Calculated properties

* KBa2NPo [P4/mmm]: r2SCAN+rVV10 net magnetization 0.00 μ_B/atom
* EuAuAl [Pnma]: r2SCAN meta-GGA net magnetization 2.37 μ_B/atom
* LaRuGe [P4/nmm]: DFT (PBE) net magnetization 0.00 μ_B/atom
* AuSbI3Br [P21]: r2SCAN meta-GGA net magnetization 0.00 μ_B/atom